When wurtzite-stannite Cu<sub>2</sub>ZnSnSe<sub>4</sub> is calculated with PET-OMat-S (machine-learned potential), the cell volume V (16 atoms) is 382.1 Å³ and the volume per atom is 23.88 Å³.
When Ni3BeSi4 (R3m) is calculated with DFT (r2SCAN), the unit-cell volume (hexagonal axes, 24 atoms) is 288.5 Å³ and the volume per atom is 12.02 Å³.
When Zn<sub>2</sub>SSe (#160) is calculated with PET-OMAD-S (machine-learned potential), the conventional cell volume (hexagonal axes, 12 atoms) is 249.0 Å³ and the volume per atom is 20.75 Å³.
We ran r2SCAN+rVV10 on GeMoSe<sub>5</sub> (#2) and found that its unit cell volume (56 atoms) is 1474 Å³.
We ran EAM (force field) on NiAu (#221) and found that its cell volume (2 atoms) is 27.82 Å³.
We ran DFT (r2SCAN) on ZnRh<sub>2</sub>O<sub>5</sub> (#9) and found that its conventional cell volume (32 atoms) is 338.6 Å³ and its volume per atom is 10.58 Å³.
We ran DFT-PBEsol on Zr<sub>6</sub>AlO (#148) and found that its cell volume V (hexagonal axes, Z = 3) is 459.5 Å³ and its volume per atom is 19.15 Å³.
We ran DFT (r2SCAN) on Ho<sub>2</sub>O<sub>2</sub>(SO<sub>4</sub>) (#15) and found that its cell volume V is 414.7 Å³, its number of atoms in the cell is 36 and its volume per atom is 11.52 Å³.
We ran DFT (r2SCAN) on BeCdSi<sub>2</sub>Sb<sub>4</sub> (#82) and found that its unit cell volume is 437.9 Å³ and its number of formula units Z is 2.
We ran PET-OMat-S (machine-learned potential) on Zr<sub>2</sub>Ta<sub>2</sub>NbFe (#12) and found that its volume of the unit cell is 225.5 Å³, its number of formula units Z is 2 and its volume per atom is 18.79 Å³.
When CaAgSn (C2) is calculated with MACE-MPA-0 (machine-learned potential), the cell volume is 301.6 Å³ and the number of atoms in the cell is 12.
We ran DFT (r2SCAN) on CsLiCdO<sub>2</sub> (#12) and found that its unit cell volume (Z = 4) is 348.7 Å³.
We ran DFT (r2SCAN) on Ta<sub>2</sub>N (#164) and found that its volume of the unit cell is 40.02 Å³, its number of atoms in the cell is 3 and its volume per atom is 13.34 Å³.
When TiRh<sub>5</sub> (#65) is calculated with r2SCAN+D3(BJ), the unit cell volume (12 atoms) is 164.4 Å³.
When YNi<sub>2</sub>Sn<sub>2</sub> (#139) is calculated with DFT (r2SCAN), the cell volume V (Z = 2) is 195.5 Å³.
We ran DFT-PBEsol on Zr<sub>2</sub>Ru<sub>6</sub>C (#225) and found that its unit cell volume (Z = 4) is 499.6 Å³.